First-principles data

Crystal, Symmetry, Method, Result
cesium uranium neptunium selenide (Cs3U2NpSe6), C2/m, r2SCAN+rVV10, site moments (U) 2.67 μB; site moments (Np) 3.77 μB
C20H12FeN8Pd, P-1, r2SCAN+rVV10, exfoliation energy 34.8 meV/Å²; exfoliation energy 41 meV/atom; layer ionisation energy 3.33 eV; layer electron affinity 1.91 eV